Simulation summary

* Mg₆MnSe₈ [Fm3̄m, no. 225]: r2SCAN and HSE06 strongest infrared line 210 cm-1, strongest infrared line's intensity 3740 km/mol, total infrared intensity 6019 km/mol, highest polar longitudinal frequency 306 cm-1
* ordered Ga₀.₂₅Al₀.₇₅N [Pm, no. 6], H interstitial defect: HSE06 transition level above valence band (+1/-1) 3.04 eV, transition level below conduction band (+1/-1) 1.89 eV
* Cu₂F₆Rh [Pnnm, no. 58]: r2SCAN calculated whole band gap of the insulating spin 2.08 eV
* Be₂MgSe₃ [Cc, no. 9]: AM05 mean electronic relative permittivity 5.653, long-wavelength refractive index (mean over directions) 2.377
* BCo₃YZn [P6/mmm, no. 191]: r2SCAN log moment slope with log volume 2.79, hydrostatic bulk modulus 143 GPa
* inverse Heusler CoFe₂Ge: r2SCAN site moments (Co) 1.34 μB, site moments (Ge) -0.05 μB
* N₄Na₂NbTa [P2/m, no. 10]: r2SCAN cohesive energy with spin-orbit coupling 5.45 eV/atom
* As₂S₃Sc₆Se [C2/m, no. 12]: r2SCAN unscreened plasma energy of free electrons 3.87 eV, least unscreened plasma energy over polarisations 3.54 eV, lowest plasmon 18.61 eV, sunlight absorbed by an opaque piece 51 %, daylight through a 10 nm film 62 %, width of hyperbolic range 0.00 eV